Simulation summary

## CaLaNi2Pt6B2 (Cmmm)
r2SCAN meta-GGA results
quadrupole coupling size (La): 45.7 MHz
highest NQR line (La): 9.78 MHz
field gradient Vzz (Ni): -1.13 ×10²¹ V/m²
quadrupole coupling size (Ni): 4.43 MHz
highest NQR line (Ni): 2.30 MHz

## BaGaMg2 (P4/nmm, no. 129)
r2SCAN meta-GGA results
quadrupole coupling size (Ga): 8.40 MHz
highest NQR line (Ga): 4.20 MHz

## BiCuTe2 (Pnma, no. 62)
r2SCAN+rVV10 results
quadrupole coupling size (Cu): 2.76 MHz
highest NQR line (Cu): 1.43 MHz

## Ga2MgNi3 (P63/mmc, no. 194)
r2SCAN meta-GGA results
quadrupole coupling size (Ga): 29.1 MHz
highest NQR line (Ga): 14.5 MHz